Crystal & Symmetry & Method & Result \\
\hline
Zr₄GaPbC₂ & P6̄m2 & SevenNet-l3i5 (machine-learned potential) & unit cell volume 143.7 Å³; number of formula units Z 1 \\
Pb₂In₂O₅ & Ima2 & DFT (PBEsol) & unit cell volume 577.9 Å³; number of atoms in the cell 36 \\
Ta₃VW₂C₃ & P3m1 & HISS & unit cell volume 113.5 Å³; number of atoms in the cell 9; volume per atom 12.61 Å³ \\
CaZnGa₆ & P4/mmm & HSE06 hybrid DFT & unit cell volume 154.8 Å³; number of atoms in the cell 8 \\